{"formula": "Mo3Te5Se", "sg": "R3", "xc": "r²SCAN+rVV10", "lowest optical phonon at the zone centre (negative if imaginary) [cm⁻¹]": 96.78}
{"formula": "MgCd2ZnSe4", "sg": "#111", "xc": "PET-OMAD-S (machine-learned potential)", "lowest optical phonon at the zone centre (negative if imaginary) [cm⁻¹]": 39.00, "mean lattice thermal conductivity at 300 K [W/(m K)]": 5.494, "lattice thermal conductivity across the c axis at 300 K [W/(m K)]": 5.708, "lattice thermal conductivity along the c axis at 300 K [W/(m K)]": 5.064, "mean lattice thermal conductivity at 300 K with a single isotope of each element [W/(m K)]": 5.614}
{"formula": "CsTlSe", "sg": "#12", "xc": "PBEsol", "lowest optical phonon at the zone centre (negative if imaginary) [cm⁻¹]": 27.79, "mean electronic relative permittivity": 5.799, "long-wavelength refractive index (mean over directions)": 2.408}
{"formula": "CdZn4O5", "sg": "#160", "case": "+3% (0001) biaxial strain, out-of-plane dimension fixed", "xc": "HSE06", "lowest optical phonon at the zone centre (negative if imaginary) [cm⁻¹]": 48.40}
{"formula": "Cd4S3Se", "sg": "#139", "xc": "PET-MAD-S 1.6 (machine-learned potential)", "lowest optical phonon at the zone centre (negative if imaginary) [cm⁻¹]": 54.25}
{"formula": "NbW2Mo9", "sg": "#71", "case": "under biaxial strain of -1.5% in the (010) plane", "xc": "PET-OMat-S (machine-learned potential)", "lowest optical phonon at the zone centre (negative if imaginary) [cm⁻¹]": 130.5}
{"formula": "RbAg2AuS2", "sg": "#12", "case": "under biaxial strain of +0.8% in the (010) plane", "xc": "PBEsol", "lowest optical phonon at the zone centre (negative if imaginary) [cm⁻¹]": 45.49, "mean electronic relative permittivity": 5.566, "long-wavelength refractive index (mean over directions)": 2.359}
{"formula": "Hf4IrAu", "sg": "#123", "xc": "PBEsol", "lowest optical phonon at the zone centre (negative if imaginary) [cm⁻¹]": 64.51}
{"formula": "WOBr2I2", "sg": "#12", "xc": "vdW-DF-cx", "lowest optical phonon at the zone centre (negative if imaginary) [cm⁻¹]": 58.77}
{"formula": "CsKGe2H6", "sg": "#6", "xc": "PBEsol", "lowest optical phonon at the zone centre (negative if imaginary) [cm⁻¹]": 44.84, "mean electronic relative permittivity": 3.854, "long-wavelength refractive index (mean over directions)": 1.963}
{"formula": "TaCo2B2", "sg": "#139", "case": "under biaxial strain of -2.25% in the (110) plane", "xc": "PBEsol", "lowest optical phonon at the zone centre (negative if imaginary) [cm⁻¹]": 164.3}
{"formula": "L12 Pt3Al", "xc": "r2SCAN", "lowest optical phonon at the zone centre (negative if imaginary) [cm⁻¹]": 99.47}
{"formula": "Zn2Pb2AsP2Sb", "sg": "#5", "xc": "PET-MAD-S 1.6 (machine-learned potential)", "lowest optical phonon at the zone centre (negative if imaginary) [cm⁻¹]": 52.12}
{"formula": "In2AlP2As", "sg": "#8", "case": "1 GPa", "xc": "HSE06", "lowest optical phonon at the zone centre (negative if imaginary) [cm⁻¹]": 47.58}
{"formula": "PtRh2", "sg": "#139", "xc": "PET-MAD-S 1.6 (machine-learned potential)", "lowest optical phonon at the zone centre (negative if imaginary) [cm⁻¹]": 116.7}
{"formula": "BaCaBi2O4I2", "sg": "#38", "case": "+3% (001) biaxial strain, out-of-plane dimension fixed", "xc": "r2SCAN", "lowest optical phonon at the zone centre (negative if imaginary) [cm⁻¹]": 36.08, "mean electronic relative permittivity": 4.429, "long-wavelength refractive index (mean over directions)": 2.105}
{"formula": "Ag2Zn3Al3", "sg": "#155", "xc": "HSE06", "lowest optical phonon at the zone centre (negative if imaginary) [cm⁻¹]": 59.50}
{"formula": "Cs2MgCdBr6", "sg": "#225", "xc": "PET-MAD-S 1.6 (machine-learned potential)", "lowest optical phonon at the zone centre (negative if imaginary) [cm⁻¹]": -27.10}
{"formula": "Ir4P4Te3S", "sg": "#146", "case": "+3% (0001) biaxial strain, out-of-plane dimension fixed", "xc": "r2SCAN", "lowest optical phonon at the zone centre (negative if imaginary) [cm⁻¹]": 93.69}
{"formula": "Cs2Al2P2S", "sg": "C2/m", "case": "+2% biaxial strain in the (001) plane", "xc": "PET-OMat-S (machine-learned potential)", "lowest optical phonon at the zone centre (negative if imaginary) [cm⁻¹]": 45.42}
{"formula": "SrMgPt2Al", "sg": "#119", "case": "with the lattice vectors of CaMgPt2Al", "xc": "optPBE-vdW", "lowest optical phonon at the zone centre (negative if imaginary) [cm⁻¹]": 95.90}
{"formula": "ScTiRuFe", "sg": "F-43m", "xc": "PBEsol", "lowest optical phonon at the zone centre (negative if imaginary) [cm⁻¹]": 192.1}
{"formula": "TiNbMo6", "sg": "#38", "xc": "PBEsol", "lowest optical phonon at the zone centre (negative if imaginary) [cm⁻¹]": 177.5, "electron-phonon coupling constant λ": 0.273, "electrons' mean free path at 300 K [nm]": 14.37}
{"formula": "La2GaAl2Ge", "sg": "P-6m2", "case": "+1% biaxial strain in the (0001) plane, other dimensions held", "xc": "SevenNet-0 (machine-learned potential)", "lowest optical phonon at the zone centre (negative if imaginary) [cm⁻¹]": 50.11}